Simulation summary

1. NaMg2GaTe4 (Pmn21), (120) surface: r²SCAN+rVV10 surface energy per unit area 0.4 J/m2
2. K$_6$MnS$_4$ (P6$_3$mc), (10$\bar{1}$0) face, top layer K, then 2 K: r²SCAN+rVV10 depth of empty surface states below the conduction band minimum 0.23 eV, average surface stress (f$_{xx}$ + f$_{yy}$)/2 (positive in tension) 0.0 N/m
3. KCO$_2$H (Cmcm): r²SCAN frequency of the lowest Γ-point optical mode (negative values denote imaginary frequencies) 74.89 cm^-1, mean clamped-ion dielectric constant 2.184, mean long-wavelength refractive index 1.478
4. Y$_2$AuSi$_2$ (C2/m): r²SCAN (remark: metallic, and in good metals electrons carry most of the heat) K/G 1.71, longitudinal sound velocity 5.06 km s⁻¹, sound velocity v$_T$ (shear mode) 2.90 km s⁻¹, v$_m$ 3.22 km s⁻¹, characteristic Debye temperature Θ 350 K, glass limit of κ$_{lat}$ 0.81 W m-1 K-1
5. RbNaAuBi (Ama2): GGA-PBEsol (remark: doubtful) mean clamped-ion dielectric constant 11.88, mean long-wavelength refractive index 3.446
6. C14 HfAl$_2$ (P6$_3$/mmc): PBE+D3 E$_{form}$ -0.5 eV per atom
7. HfTiF6 (R-3m), (01-12) surface, ending in F over HfTiF4: r²SCAN+U m$_{loc}$ of the uppermost Ti sites 1.39 μ_B
8. ordered SnS$_{0.4}$Se$_{0.4}$Te$_{0.2}$ (R3m), (10$\bar{1}$0) biaxial strain, ε = +0.8%: HSE computed band gap 0.2 eV
9. BaAgScTe3 (Cmcm): r²SCAN mass density 6.01 g/cm³, energy relative to competing phases 24 meV atom⁻¹, cohesive energy per atom 3.97 eV per atom
10. HfZrO4 (Cmmm), at 600 K: r²SCAN κ$_L$,a 6.9 W m-1 K-1, lattice thermal conductivity κ$_l$ in the b direction 7.7 W m-1 K-1, κ$_L$,c 13 W m-1 K-1
11. amorphous Sb36S39Te25: r²SCAN+rVV10 (remark: a learned potential made the glass) ρ 4.801 g/cm³, Young's modulus 19.346 GPa, average bond length d$_{avg}$ 2.629 Å, ΔE$_{form}$ -0.123 eV per atom
12. chalcopyrite CuBSe$_2$, pressurized to 3 GPa: MS-PBEl average electron effective mass 0.41 m_e
13. Ti$_4$Mn$_3$Ga (Pmmm): r²SCAN atomic volume 14 A^3/atom
14. InScCu$_2$O$_2$Te$_2$ (P4mm), pressurized to 15 GPa: r²SCAN frequency of the lowest Γ-point optical mode (negative values denote imaginary frequencies) 78.94 cm^-1
15. Cu$_4$Si (I4/m): r²SCAN mass density 8.11 g/cm³, energy relative to competing phases 32 meV atom⁻¹, cohesive energy per atom 4.10 eV per atom, DOS at the Fermi level 0.25 per eV per atom; vs observed: Cu4Si (phase not stated): density 7.53 g/cm³
16. TiRh$_4$In$_3$ (I4/mmm), (101) face, top layer a half-occupied layer of In, then Rh: r²SCAN vacuum work function 4.4 eV
17. ZnInGaSe$_2$S$_2$ (C2): r²SCAN K/G 1.79, longitudinal sound velocity 3.99 km s⁻¹, sound velocity v$_T$ (shear mode) 2.26 km s⁻¹, v$_m$ 2.51 km s⁻¹, characteristic Debye temperature Θ 258 K, glass limit of κ$_{lat}$ 0.56 W m-1 K-1
18. Cs2UO2Cl4 (C2/m), neutral Cl vacancy, 36-atom cell, from the pure elements: MACE-MPA-0 (machine-learned potential) defect formation enthalpy ΔH$_f$ 2.1 eV
19. Ta2Ru5Rh (Pbam): r²SCAN plasma energy ħω_p 5.91 eV, Fermi velocity v$_F$ (rms) 4.45 ×10⁵ m/s, ρλ 6.89 ×10⁻¹⁶ Ω m², ω$_p$,min 5.55 eV, maximum plasma energy ħω_p 6.43 eV, product of bulk resistivity and mean free path (ρ$_{0λ}$) along the optimal axis 5.84 ×10⁻¹⁶ Ω m²
20. Y$_8$ON (C2): PET-OMat-S (machine-learned potential) atomic volume 29 A^3/atom
21. Tl$_2$HSBr (P4mm): DFT-LDA computed direct band gap 0.914 eV
22. LiNiMo2N4 (Pbcm): GGA-PBEsol max. atomic moment 0.55 μ_B, saturation magnetization 0.00 T, Fermi-level spin polarization magnitude 0.00 %, lowest energy among non-FM spin configurations, referenced to FM -6 meV per magnetic atom
23. CrSbS$_4$ (C2/m): r²SCAN+rVV10 rms atomic displacement of chromium per Cartesian direction at 298 K 0.084 Å, rms atomic displacement of antimony per Cartesian direction at 298 K 0.088 Å, rms atomic displacement of sulfur per Cartesian direction at 298 K 0.091 Å
24. NbCrCo$_2$ (Cmcm): r²SCAN max. atomic moment 2.63 μ_B, saturation magnetization 1.13 T, Fermi-level spin polarization magnitude 75 %, lowest energy among non-FM spin configurations, referenced to FM 33 meV per magnetic atom
25. SrY$_2$Si$_3$O$_{10}$ (P$\bar{1}$): HSE computed band gap 6.8 eV
26. gillespite-type BaCrSi$_4$O$_{10}$: HSE optical permittivity ε$_{opt}$ 2.57, refr. index 1.60, n$_{max}$ − n$_{min}$ 0.009, optical reflectivity at photon energies below E$_g$ 0.054, α$_{el}$ 18.9 Å³ per formula unit
27. ordered GaSb$_{0.75}$As$_{0.25}$ (R3m): TASK (remark: doubtful: so small a gap may close between the k-points) computed band gap 0.0 eV; vs observed: GaSb0.75As0.25 (alloy, F-43m): band gap 0.68 eV (polycrystal, 300 K, optical)
28. chalcopyrite AgAlTe$_2$(101) covered by B2 PrMg(110): r²SCAN+rVV10 with HSE06 band edges (remark: this method failed a lab check: a barrier's change between two metals on one substrate; 4f levels left out) n-SBH 0.678 eV, p-SBH 1.28 eV
29. SrMnF4 (I41/a): r²SCAN+U (remark: has imaginary modes) wavenumber of the most imaginary phonon mode -51 cm^-1, highest lattice vibrational frequency 469 cm^-1, highest LO phonon frequency at Γ 469 cm^-1
30. Cu4Al7 (I4/mmm): Meep, on r²SCAN polarization extinction ratio (PER) of the wire grid at 193 nm 7.5 dB, wire-grid transmittance T at λ = 193 nm 27 %
31. Ti$_2$Co$_3$IrIn$_2$ (Pn$\bar{3}$m), double counting: fixed, bands: r2scan, kelvin: 600: r²SCAN+DMFT at 600 K with a fixed double counting, paramagnetic band gap of the paramagnetic state from DMFT 0.0 eV, DMFT long-time local moment along one axis in the paramagnetic state, maximum over sites 0.50 μ_B, largest DMFT instantaneous local moment m$_{inst}$ along the spin quantisation axis 1.54 μ_B
32. PdIn2I8 (C2/m), (221) surface: r²SCAN+rVV10 surface energy per unit area 0.2 J/m2